Formula; Space group; System; Theory; Remark; Result; measured
K3Na2TlF9; #164; -; DFT-r2SCAN; -; "EFG V_zz (Na) -0.30 ×10²¹ V/m²; quadrupole asymmetry parameter for sodium 0.00; magnitude of e²qQ/h at the Na site 0.747 MHz; frequency of the uppermost Na NQR line 0.374 MHz; EFG V_zz (Tl) -7.12 ×10²¹ V/m²; quadrupole asymmetry parameter for thallium 0.00"; -
CuSO4·5H2O; #2; -; r²SCAN+U+rVV10; -; "energy above the convex hull 0.0 meV atom⁻¹; density ρ 2.39 g/cc"; density = 2.3 g/cm³ (chalcanthite, specific gravity)
baryte (barium sulfate); -; electrons in the conduction band; HSE06 + SOC; -; "absolute Seebeck coefficient S(T = 900 K) at doping level N = 1e+18 cm⁻³ -556 μV K⁻¹; absolute Seebeck coefficient S(T = 900 K) at doping level N = 1e+19 cm⁻³ -360 μV K⁻¹; absolute Seebeck coefficient S(T = 900 K) at doping level N = 1e+20 cm⁻³ -181 μV K⁻¹; absolute Seebeck coefficient S(T = 900 K) at doping level N = 1e+21 cm⁻³ -89 μV K⁻¹"; -
Nd3ReO7; #63; (001) slab, top layer a half layer of NdRe, then 2 O; DFT-r2SCAN; 4f moments left out; magnetic moment within the atomic spheres of the uppermost Re atoms 0.69 Bohr magnetons; -
K2Cu3Ge5O14; P-1; neutral O vacancy (site 1 of 7), 48-atom cell, from the pure elements; r²SCAN+D3(BJ); -; E_form 3.24 eV; -
AgMn5Cl12; C2/m; -; r²SCAN+U+rVV10; -; formation energy -1.44 eV per atom; -
melt-quenched amorphous Sn0.42Ga0.29In0.15Zn0.14Ox; -; -; r²SCAN+rVV10; a learned potential made the glass; "minimum thermal conductivity at 300 K (Cahill-Pohl model) 1.0 W/(m K); Cahill–Pohl κ_min(T → ∞) 1.1 W/(m K); P-wave velocity V_P 5.41 km s⁻¹; shear sound velocity 2.78 km s⁻¹"; -
VMoRh; #129; -; DFT-r2SCAN; -; "3d orbital population per V atom (occupied states) 3.8; occupied V 3d band center relative to the Fermi level -2.39 eV; 4d orbital population per Mo atom (occupied states) 5.2; occupied Mo 4d band center relative to the Fermi level -2.67 eV; 4d orbital population per Rh atom (occupied states) 8.3; occupied Rh 4d band center relative to the Fermi level -3.15 eV"; -
Au12Zn3Al; #123; -; DFT-r2SCAN; -; "average Bader volume of Au 18.7 Å³; average Bader volume of Zn 11.7 Å³; average Bader volume of Al 8.2 Å³"; -
Al4SnS7; #31; -; DFT-r2SCAN; -; "elastic constant C11 53.8 GPa; elastic constant C12 15.0 GPa; elastic constant C13 7.4 GPa; elastic constant C22 47.9 GPa; elastic constant C23 4.5 GPa; elastic constant C33 71.6 GPa"; -
AuNiIn; #216; lattice fixed to that of AuAgIn; DFT (LDA); without LO-TO splitting; maximum zone-center phonon frequency (no LO-TO splitting) 147 1/cm; -
MgMoO4·H2O; #2; -; DFT-r2SCAN; -; "one-dimensional rms displacement of Mg atoms at 0 K 0.052 Å; one-dimensional rms displacement of Mo atoms at 0 K 0.035 Å; one-dimensional rms displacement of O atoms at 0 K 0.066 Å; one-dimensional rms displacement of H atoms at 0 K 0.156 Å"; -
C8H18MnN16O6; #2; -; r²SCAN+rVV10; -; net spin moment 0.10 μB per atom; -
Ti3WAl2; #164; -; EAM (force field); -; lowest optical-branch frequency at the BZ center (negative for an imaginary mode) 108.3 1/cm; -
YAlSe3; #6; -; r²SCAN+rVV10 shifted to the HSE06 gap; -; "theoretical offset of the absorption onset above the band gap 0.04 eV; direct absorption onset at α = 10 μm⁻¹ 3.11 eV; optical absorption coefficient for vertical transitions at a wavelength of 589 nm 0.00 per μm; ideal PCE at 0.5 μm absorber thickness (direct transitions only) 12.2 %"; -
YAuO2; #166; electrons in the conduction band; r²SCAN + SOC; -; "absolute Seebeck coefficient S(T = 600 K) at doping level N = 1e+18 cm⁻³ -595 μV K⁻¹; absolute Seebeck coefficient S(T = 600 K) at doping level N = 1e+19 cm⁻³ -397 μV K⁻¹; absolute Seebeck coefficient S(T = 600 K) at doping level N = 1e+20 cm⁻³ -208 μV K⁻¹; absolute Seebeck coefficient S(T = 600 K) at doping level N = 1e+21 cm⁻³ -70 μV K⁻¹"; -
Cs2TlAcBr6; #14; -; r²SCAN+rVV10; -; "energy above the convex hull 59 meV atom⁻¹; cohesive energy 3.60 eV per atom; density ρ 4.64 g/cc; heat of formation with spin-orbit effects included -1.916 eV per atom"; -
Ru2FeSn; Fm-3m; -; DFT-r2SCAN; -; "shear modulus 101 GPa; Young's modulus E 263 GPa; Poisson ratio 0.30; density ρ 10.6 g/cc; bulk modulus under hydrostatic loading 219 GPa; elastic anisotropy index Aᵁ 0.30"; -
HoPtSi; Pnma; -; DFT-r2SCAN; -; "Δ_SC (no 4f moments) 0.15 meV; superconducting gap spread without 4f moments 54 %; London penetration depth in the absence of 4f moments 57 nm; superconducting coherence length without 4f magnetic moments 540 nm; phonon-enhanced Sommerfeld coefficient 4.2 mJ/(K² mol of formula units); total density of states at E_F (spin up + spin down) 0.39 per eV per atom"; -
GdCo4B4; #137; -; DFT-r2SCAN; -; mean atomic volume 9.7 Å^3/atom; -
Cs2Na2ThSe4; #12; -; r²SCAN+rVV10; -; "NN Na–Se separation 2.76 Å; NN Th–Se separation 2.92 Å; NN Cs–Se separation 3.61 Å"; -
BaMgPdAg; #160; -; DFT-r2SCAN; -; "bare intraband plasma frequency ħω_p 4.22 eV; minimum principal-axis bare plasma energy ħω_p,min 3.01 eV; lowest plasmon energy ħω_pl 6.65 eV; LSPR quality factor −ε′/ε″ (λ = 633 nm) 0.92; solar absorptance α_s (opaque) 38 %; luminous transmittance of a 10 nm thick film 50 %"; -
Pt2CuAg; #160; -; DFT-r2SCAN; -; mean atomic volume 14.8 Å^3/atom; -
La2IrAg; #11; -; DFT-r2SCAN; -; "absorption cross section per unit volume of a small sphere in water from 400 to 700 nm 16 μm²/μm³; absorption cross section per unit volume of a small sphere in water from 700 to 1350 nm 8.0 μm²/μm³"; -
YAu2Al3; #191; -; DFT-r2SCAN; -; "width of the hyperbolic region 0.00 eV; average interband ε₂ between 800 and 2500 nm 35"; -
Sb3AsTe6; R3m; -; r²SCAN+rVV10; -; "shear modulus 21 GPa; Young's modulus E 51 GPa"; -
Y3Rh8Pd; #160; -; DFT-r2SCAN; -; "average Bader volume of Y 14.2 Å³; average Bader volume of Rh 17.9 Å³; average Bader volume of Pd 18.6 Å³"; -
CsYCdSe3; #63; -; SCAN; -; formation energy -1.57 eV per atom; -
ordered In0.5Al0.5Zn; #123; lattice fixed to that of InAlSn2; DFT-r2SCAN; -; theoretical band-gap energy 0.00 eV; -
Ho2Co2Al; #71; -; DFT-r2SCAN; -; "⟨q_Bader⟩(Ho) 1.35 e; ⟨q_Bader⟩(Co) -1.53 e; ⟨q_Bader⟩(Al) 0.35 e"; -
LaYPtAg; #216; -; DFT-r2SCAN; metallic, and in good metals electrons carry most of the heat; "Pugh's ductility index (B/G) 5.17; longitudinal sound velocity 3.36 km s⁻¹; transverse sound velocity 1.32 km s⁻¹; v_m 1.49 km s⁻¹; characteristic Debye temperature Θ 154 K; κ_L,min 0.40 W/(m K)"; -
huntite-type praseodymium aluminum borate; -; -; DFT-r2SCAN; -; incompressibility 199 GPa; -